MoRu₃ in I4/mmm
functional: optB86b-vdW
calculated bandgap: 0.00 eV

double perovskite Ba₂UZnO₆, (001) biaxial strain, ε = +4.5%
functional: r²SCAN
minimum optical phonon frequency ω_min at the Γ point (imaginary modes negative): -76.14 1/cm
average electronic part of the relative permittivity: 4.405
mean long-wavelength refractive index: 2.099

Zr3AlS in Cmcm, Hf substituting for Zr (15-fold site), 1 in 18
functional: LDA
remark: doubtful: it includes the strain energy of another functional's geometry
substitutional energy: 0.22 eV

CuAl2CrTi2S8 in Cm
functional: r2SCAN+U and HSE06
peak electromechanical coupling k² of the shear thickness mode: 0.6 %
thin-film piezo coefficient e31f (max.): 0.30 C/m²
maximum thin-film energy harvesting figure of merit: 0.77 GPa

RuIr2 in Immm
functional: r²SCAN
DOS at EF: 0.88 per eV per atom

MgNb₂Rh₃Sb₃ in Cc
functional: r²SCAN
nearest-neighbour bond length d(Nb–Rh): 2.57 Å
nearest-neighbour bond length d(Rh–Sb): 2.63 Å
nearest-neighbour bond length d(Mg–Rh): 2.75 Å

glassy silicon aluminum boron oxide (Al/(Si+Al+B) = 0.21, B/(Si+Al+B) = 0.14)
functional: r2SCAN+rVV10
remark: a learned potential made the glass; the cells have voids
cv (harmonic, 500 K): 1.00 kJ/(kg K)
cv (harmonic, 600 K): 1.07 kJ/(kg K)

BaSiAs₂ in I4̄2d
functional: HSE06+D3
magnetization M: 0.00 μB/atom